[r2SCAN] Ca5Pt2Bi in I4/mcm: cell volume (32 atoms) = 901.1 Å³
[r2SCAN] Hf6Zr7AsN12 in P-6m2: cell volume = 322.7 Å³, number of formula units Z = 1, volume per atom = 12.41 Å³
[r²SCAN+rVV10] Hg4SiSe6 in C222: cell volume (22 atoms) = 613.4 Å³
[r2SCAN] Ca3Co2Ge7 in Cmmm: cell volume = 447.4 Å³, number of atoms in the cell = 24
[PET-OMat-S (machine-learned potential)] CuGe2Sb2As in Cm: cell volume (12 atoms) = 319.2 Å³, volume per atom = 26.60 Å³
[PBEsol] NbNO in I41md: cell volume (12 atoms) = 156.1 Å³
[r2SCAN] Ba2LaCu3O7 in Pmmm: cell volume = 179.1 Å³, number of atoms in the cell = 13
[r2SCAN] ZrRhIrZn in F-43m: cell volume (16 atoms) = 248.0 Å³, volume per atom = 15.50 Å³
[PBEsol] Cs2Ag2TiSe4 in P42/mcm: cell volume (Z = 2) = 527.4 Å³, volume per atom = 29.30 Å³
[r2SCAN] Ti3AlC4 in Immm: cell volume = 158.2 Å³, number of formula units Z = 2
[r2SCAN] Lu5ScRu4Al2 in I4/mmm: cell volume (Z = 2) = 460.1 Å³, volume per atom = 19.17 Å³
[r²SCAN+rVV10] LiSb3O8 in Cmmm: cell volume (24 atoms) = 267.4 Å³
[PBEsol] In4AlAs2Sb3 in R3m: cell volume (hexagonal axes) = 927.2 Å³, number of formula units Z = 3
[r2SCAN] CaYRh4 in F-43m: cell volume = 421.2 Å³, number of formula units Z = 4
[r2SCAN] TaNbMo2C4 in Cm: cell volume (16 atoms) = 174.9 Å³
[PBEsol] Sn7S2Se2Te3 in R-3m: cell volume (hexagonal axes) = 1149 Å³, number of atoms in the cell = 42